Simulation summary

hybrid DFT (HSE06) predicts that Hf2RuPdAs2 (I-42d) has a unit cell volume (Z = 4) of 441.6 Å³. DFT (r2SCAN) predicts that La6Mn4P4O7 (R-3m, No. 166) has a unit cell volume (hexagonal axes) of 1145 Å³, a number of atoms in the cell of 63 and a volume per atom of 18.17 Å³. BEEF-vdW predicts that Mg2Rh3In (Cmmm) has a unit cell volume (Z = 2) of 192.9 Å³ and a volume per atom of 16.08 Å³. OFR2 gives WV3N4 (Cmm2, No. 35) a unit cell volume of 142.6 Å³ and a number of atoms in the cell of 16. DFT (PBEsol) gives CdMnTe2 (P-3m1) (remark: not the ground state) a unit cell volume (4 atoms) of 99.97 Å³. DFT (LDA) predicts that Al2Ga2TeSe2S (Pm) has a unit cell volume of 198.1 Å³, a number of atoms in the cell of 8 and a volume per atom of 24.76 Å³. DFT (r2SCAN) predicts that Cr2FePd9 (P4/mmm, No. 123) has a unit cell volume (12 atoms) of 175.7 Å³. DFT (LDA) gives ScSbS3 (P21/m, No. 11) a unit cell volume of 216.6 Å³ and a number of formula units Z of 2.